Computed values

When I$_2$Pb$_3$S$_2$ (space group C2/m) is calculated with SCAN+rVV10, the volume of the conventional unit cell is 479.5 Å³ and the number of atoms in the cell is 14.
We ran MACE-MPA-0 (machine-learned potential) on Ge$_2$MgO$_5$ (space group P-1) and found that its cell volume (16 atoms) is 168.8 Å³.